Calculated properties

crystal & symmetry & functional & remark & result \\
\hline
WOBr3 & Immm & r2SCAN+rVV10 & - & cell volume V 505.0 Å³; number of atoms in the cell 20 \\
C8H16N2O2 & P2_1/c & r2SCAN+rVV10 & - & cell volume V (56 atoms) 473.8 Å³ \\
TiAu3 & I4/mmm & r2SCAN & - & cell volume V (Z = 2) 135.7 Å³; volume per atom 16.97 Å³ \\
NbPt2 & Immm & MACE-MPA-0 (machine-learned potential) & - & cell volume V (6 atoms) 97.72 Å³; volume per atom 16.29 Å³ \\
HAlSeO5 & C2/c & PBEsol & - & cell volume V (32 atoms) 336.8 Å³ \\
NiAgZnBi2 & P1 & r2SCAN+rVV10 & - & cell volume V 1822 Å³; number of formula units Z 16; volume per atom 22.78 Å³ \\
Li2BiH5 & I4/m & AM05 & doubtful: the cell's symmetry or starting geometry may have kept it from a lower structure & cell volume V 228.3 Å³; number of atoms in the cell 16 \\
WSe5 & P1 & r2SCAN+rVV10 & - & cell volume V (72 atoms) 1739 Å³ \\
CsYCdSe3 & Cmcm & r2SCAN & - & cell volume V 769.9 Å³; number of formula units Z 4 \\
K3Ta3O6(BO3)2 & P-62m & r2SCAN & - & cell volume V 262.0 Å³; number of formula units Z 1 \\
Hf2MoAg & P4/mmm & LDA & - & cell volume V (4 atoms) 71.45 Å³ \\
Bi4O4TeS & Cmmm & SevenNet-0 (machine-learned potential) & - & cell volume V 389.0 Å³; number of formula units Z 2 \\
NaAuH2 & R-3m & PET-MAD-S 1.6 (machine-learned potential) & - & cell volume V (hexagonal axes, 12 atoms) 170.0 Å³; volume per atom 14.17 Å³ \\
FrAg3S2 & P-3m1 & HSE06 & - & cell volume V 207.1 Å³; number of atoms in the cell 6 \\
Sc4InAl3N8 & P2/m & PBEsol & - & cell volume V 165.9 Å³; number of formula units Z 1; volume per atom 10.37 Å³ \\
BaV2O5 & C2/m & PET-OMat-S (machine-learned potential) & - & cell volume V 613.9 Å³; number of atoms in the cell 48 \\
Y4Rh7As6 & Im-3m & r2SCAN & - & cell volume V 584.8 Å³; number of formula units Z 2; volume per atom 17.20 Å³ \\
LaOs2Al2B & P4/mmm & LDA & - & cell volume V (Z = 1) 97.27 Å³; volume per atom 16.21 Å³ \\
Cu3FeSb2 & P4mm & MACE-MPA-0 (machine-learned potential) & - & cell volume V 96.26 Å³; number of atoms in the cell 6; volume per atom 16.04 Å³ \\
MoCrCoP3 & P6_3mc & r2SCAN & - & cell volume V 153.7 Å³; number of atoms in the cell 12 \\
Nb3Ir2 & P4/mmm & SOGGA11 & - & cell volume V 163.6 Å³; number of atoms in the cell 10 \\
La4Se7S & P1 & r2SCAN+rVV10 & - & cell volume V 306.5 Å³; number of atoms in the cell 12 \\
ilmenite ZnSnO3 & - & r2SCAN & - & cell volume V (hexagonal axes) 342.0 Å³; number of formula units Z 6 \\
Ni2SbTe2 & P63/mmc & r2SCAN & - & cell volume V (10 atoms) 217.4 Å³; volume per atom 21.74 Å³ \\